First-principles data

Q: What does PBEsol give for LuMn2AlAs in I4mm?
A: The unit cell volume (Z = 2) is 157.9 Å³ and the volume per atom is 15.79 Å³.

Q: What does PBE+D3 give for orthorhombic SrPbO3 in Pnma?
A: The unit cell volume is 300.0 Å³ and the number of formula units Z is 4.

Q: What does r2SCAN give for PdB3 in P63/mmc?
A: The unit cell volume (Z = 2) is 67.28 Å³.

Task: estimate the r2SCAN result for Sc2MgIr5B2 in P4/mbm.
Answer: unit cell volume 270.8 Å³, number of atoms in the cell 20 and volume per atom 13.54 Å³

Task: estimate the MACE-MPA-0 (machine-learned potential) result for TiPtZn in P-3m1.
Answer: unit cell volume (6 atoms) 93.06 Å³ and volume per atom 15.51 Å³

Task: estimate the PBEsol result for Ta2Hf2C3 in C2/m.
Answer: unit cell volume 181.4 Å³ and number of formula units Z 2

Q: What does HSE06 give for Sc2SbPO6 in R3m?
A: The unit cell volume (hexagonal axes) is 439.6 Å³, the number of atoms in the cell is 30 and the volume per atom is 14.65 Å³.

Task: estimate the PET-OMat-S (machine-learned potential) result for Y3GaSe2 in C2/m.
Answer: unit cell volume (24 atoms) 595.2 Å³

Task: estimate the PBEsol result for Cu3SbTe4 in C2/m.
Answer: unit cell volume (Z = 2) 364.9 Å³

Q: What does r2SCAN+rVV10 give for SrPb2P2 in P63/mmc?
A: The unit cell volume is 313.6 Å³, the number of atoms in the cell is 10 and the volume per atom is 31.36 Å³.

Task: estimate the PET-OMat-S (machine-learned potential) result for Mn5B2Ge in I4/mcm.
Answer: unit cell volume (32 atoms) 331.3 Å³ and volume per atom 10.35 Å³

Q: What does PBEsol give for YScAlN3 in I4mm?
A: The unit cell volume is 139.9 Å³ and the number of formula units Z is 2.

Q: What does PET-OMat-S (machine-learned potential) give for HgMgSe2 in P63mc?
A: The unit cell volume is 230.6 Å³ and the number of formula units Z is 2.

Task: estimate the PET-OMat-S+D3(BJ) (machine-learned potential) result for 2H-tungsten disulfide in P63/mmc.
Answer: unit cell volume 105.8 Å³, number of formula units Z 2 and volume per atom 17.63 Å³

Q: What does r2SCAN give for Mg4Zn3CdSe8 in C2?
A: The unit cell volume is 805.5 Å³ and the number of formula units Z is 2.

Task: estimate the r2SCAN result for perovskite InCrO3.
Answer: unit cell volume (Z = 4) 209.6 Å³

Q: What does r2SCAN give for CuAu-ordered copper indium sulfide in P-4m2?
A: The unit cell volume is 84.88 Å³ and the number of formula units Z is 1.

Task: estimate the r2SCAN+U result for Li2NiFeO4 in P2/c.
Answer: unit cell volume 136.3 Å³, number of formula units Z 2 and volume per atom 8.520 Å³

Task: estimate the r2SCAN result for Li7DyS5 in P2/m.
Answer: unit cell volume (26 atoms) 439.7 Å³

Q: What does PBEsol give for B2AlN3 in Imm2?
A: The unit cell volume (Z = 2) is 86.97 Å³ and the volume per atom is 7.247 Å³.

Task: estimate the WC result for RbKNaSb in F-43m.
Answer: unit cell volume (16 atoms) 545.3 Å³

Task: estimate the PBEsol result for Na3SeO4H in P-43m.
Answer: unit cell volume (9 atoms) 128.8 Å³ and volume per atom 14.31 Å³

Q: What does PET-OMat-S (machine-learned potential) give for Zr2W3N5 in R-3m?
A: The unit cell volume (hexagonal axes) is 329.7 Å³ and the number of atoms in the cell is 30.

Task: estimate the rVV10 result for Cs2CuNbSe4 in Fddd.
Answer: unit cell volume 2143 Å³, number of atoms in the cell 64 and volume per atom 33.49 Å³

Task: estimate the r2SCAN result for Al2SnS in I-42d.
Answer: unit cell volume (Z = 4) 396.7 Å³ and volume per atom 24.79 Å³

Q: What does HSE06 give for plutonium tetrafluoride (PuF4) in P-421c?
A: The unit cell volume (Z = 2) is 134.4 Å³.

Task: estimate the r2SCAN result for Rh2Pt3Cu2 in R3m.
Answer: unit cell volume (hexagonal axes, Z = 3) 293.4 Å³ and volume per atom 13.97 Å³

Q: What does r2SCAN give for Co6O7(OH)5 in P21/m?
A: The unit cell volume (46 atoms) is 342.2 Å³.

Task: estimate the PET-MAD-S 1.6 (machine-learned potential) result for AgIn2Se3I in P1.
Answer: unit cell volume (Z = 1) 219.1 Å³

Q: What does PBEsol give for In2AlGaSb2As2 in Fmm2?
A: The unit cell volume is 908.6 Å³ and the number of formula units Z is 4.

Task: estimate the MACE-MPA-0 (machine-learned potential) result for Sr2ZrTiO6 in I4/m.
Answer: unit cell volume (20 atoms) 266.3 Å³

Task: estimate the rVV10 result for zinc-blende boron phosphide.
Answer: unit cell volume (Z = 4) 95.20 Å³